r²SCAN + spin-orbit coupling predicts that hole-type charge carriers in BGa2O6Y (C2/c, #15) has a Seebeck coefficient at 600 K (doping 1e+18 per cm³) of 778 μV/K, a Seebeck coefficient at 600 K (doping 1e+19 per cm³) of 580 μV/K, a Seebeck coefficient at 600 K (doping 1e+20 per cm³) of 383 μV/K and a Seebeck coefficient at 600 K (doping 1e+21 per cm³) of 200 μV/K.